| Formula | Space group | Case | Method | Cell volume per atom [Å^3/atom] |
|---|---|---|---|---|
| ErMnRu$_2$B$_4$ | P$\bar{6}$m2, no. 187 | - | DFT-r2SCAN | 11.4 |
| Cd$_2$Hg$_2$ZnSe$_5$ | Cm, no. 8 | - | SG4 | 27.2 |
| Sr2CuPd3P4 | P-4m2 | +1.5% biaxial strain in the (001) plane | PET-OMat-S (machine-learned potential) | 18.4 |
| Ir3PtCu2 | P4mm | - | DFT-PBEsol | 13.4 |